When Tl₂BiP₂S₇ (space group C2/c) is calculated with revPBE (remark: it relaxed far from the starting structure), the unit cell volume (Z = 8) is 3035 Å³. When orthorhombic CsPbBr3 (space group Pnma) is calculated with PET-MAD-S 1.6 (machine-learned potential), the unit cell volume (Z = 4) is 769.4 Å³. We ran WC on CdZnSSe (space group P3m1) and found that its volume of the unit cell is 93.69 Å³ and its number of formula units Z is 1. We ran r2SCAN on sodium magnesium niobium oxide (NaMgNbO₄) (space group C2) and found that its volume of the unit cell (28 atoms) is 364.0 Å³. When PbMg₄S₃Se₂ (space group C2/m) is calculated with r2SCAN, the unit cell volume (Z = 2) is 414.7 Å³. When sodium tin antimonide (Na₅SnSb₄) (space group Cmmm) is calculated with r2SCAN+rVV10, the volume of the unit cell is 506.2 Å³ and the number of atoms in the cell is 20. We ran r2SCAN on Sr₄Bi₃ intermetallic (space group I4̄3d) and found that its cell volume V is 1052 Å³ and its number of formula units Z is 4. When Sn₄S₄Se₃Te (space group P3m1) is calculated with r2SCAN+D3(BJ), the cell volume V (12 atoms) is 304.0 Å³. When hafnium zirconium selenide (HfZr₅Se₆) (space group P6̄2m) is calculated with PBEsol, the unit-cell volume is 262.9 Å³ and the number of atoms in the cell is 12. We ran r2SCAN on TbNi₄Sn intermetallic (space group F4̄3m) and found that its cell volume V is 342.5 Å³ and its number of formula units Z is 4. When AuCu3-type TmIn₃ is calculated with rMS-RPBEl, the unit cell volume (4 atoms) is 98.55 Å³. When Pb4SeTe3 (space group P4/mmm) is calculated with r2SCAN, the unit-cell volume is 268.9 Å³ and the number of formula units Z is 1. When Pt₃Ga₇ intermetallic (space group Im3̄m) is calculated with r2SCAN, the volume of the conventional unit cell (Z = 4) is 680.8 Å³. When iron chromium fluoride (FeCrF₅) (space group P1̄) is calculated with PBE+U, the conventional cell volume is 190.7 Å³ and the number of formula units Z is 2. We ran PBEsol on Ge₂Pb₉C₅ (space group R3m) and found that its volume of the unit cell (hexagonal axes) is 1033 Å³ and its number of atoms in the cell is 48. We ran LDA on BeAg₂GeTe₃S (space group P1) and found that its volume of the unit cell (8 atoms) is 196.3 Å³.